Computed values

| compound | space group | case | method | electronic heat capacity coefficient [mJ/(mol K²)] | lab value |
|---|---|---|---|---|---|
| B20 MnSi | No. 198 | - | PBEsol+DMFT | 10.742 | Sommerfeld coefficient 36.8 mJ/(mol K²) (B20, polycrystal, zero field, 2-18 K fit including magnetic spin-wave term, relaxation calorimetry) |
| BaRu2SiP | No. 107 | - | PBEsol+DMFT | 5.180 | - |
| VCr2 | Fd-3m | - | PBEsol+DMFT | 14.784 | - |
| Ti2NbIn | No. 225 | (110) surface, 4.6 Å thick film | PBEsol+DMFT | 10.316 | - |
| LaNiGe2 | No. 63 | (001) surface, 4.2 Å thick film | PBEsol+DMFT | 6.060 | - |
| VW2CN2 | No. 5 | at 15 GPa | PBEsol+DMFT | 5.694 | - |
| MoCr2C | No. 63 | - | PBEsol+DMFT | 7.568 | - |
| Ru2Al3 | No. 139 | - | PBEsol+DMFT | 3.095 | - |